| crystal | theory | result |
|---|---|---|
| Fm3̄m PbSe(100) on Pnna GeAsSe(001) | r2SCAN+rVV10 with HSE06 band edges | valence offset (film less substrate) 1.26 eV |
| R3̄m NiBr₂(0001) on Cmcm BaPdS₂(110) | r2SCAN+rVV10 with HSE06 band edges | valence offset (film less substrate) -1.64 eV; conduction offset (film less substrate) 0.444 eV |